DFT results

According to PBEsol, AgCu2GaO4 (space group I-42m) has a N(E) within ~0.2 eV of E_F of 0.401 states/eV per atom, an electron spin polarization in an energy window around E_F of -3.83 %, a Hill-averaged shear modulus G_H of 26.47 GPa, a Hill-averaged Young's modulus of 74.05 GPa, a stiffness matrix element C11 of 223.3 GPa and a stiffness matrix element C12 of 169.5 GPa.
According to PBEsol, Ta4WCr (space group P4/mmm) has a unit-cell edge length a of 3.174 Å, a c-axis lattice parameter of 9.659 Å, a density ρ of 16.38 g/cm^3, a nearest-neighbor distance averaged over all atoms of 2.721 Å and a mean Ta–neighbor distance (14 nearest neighbors) of 2.953 Å.